At the r2SCAN+rVV10 level, the (401) surface plane of Na₈As₂Se in C2/m, No. 12 shows a surface energy γ of 0.4 J/m^2.